| Crystal | Space group | Theory | Result |
|---|---|---|---|
| β-acetonitrile (C₂H₃N) | - | PBEsol+D3(BJ) | conventional cell volume 214.8 Å³; number of formula units Z 4 |
| Zr2MoAg | P4/mmm | HISS | unit cell volume 78.52 Å³; number of formula units Z 1 |
| NbO₄Sc | P4̄m2 | PBEsol | cell volume 62.44 Å³; number of formula units Z 1 |
| CsF₃Mo | Pm3̄m | PBE | cell volume (Z = 1) 94.62 Å³ |
| Ba₄O₁₀Ti₃ | Fmm2 | r²SCAN | unit cell volume (Z = 4) 951.3 Å³ |
| Cu7Ag | Pmmm | r²SCAN | cell volume (Z = 1) 97.76 Å³ |
| AlClSe | Pnma | r2SCAN+rVV10 | conventional cell volume (12 atoms) 308.5 Å³ |
| wurtzite CdSe | - | PET-MAD-S 1.6 (machine-learned potential) | cell volume (Z = 2) 115.4 Å³ |
| C₃Nb₃Ti | R3m | MACE-MPA-0 (machine-learned potential) | conventional cell volume (hexagonal axes) 259.1 Å³; number of formula units Z 3 |
| KCa2Mg2As3 | R-3m | r2SCAN+rVV10 | volume of the conventional unit cell (hexagonal axes, 24 atoms) 624.5 Å³; volume per atom 26.02 Å³ |
| Ba₃HfO₉Sn₂ | P3̄m1 | PET-MAD-S 1.6 (machine-learned potential) | unit cell volume (Z = 1) 213.9 Å³; volume per atom 14.26 Å³ |
| BiO₄Sb | Cmc2₁ | r²SCAN | volume of the unit cell 319.8 Å³; number of atoms in the cell 24 |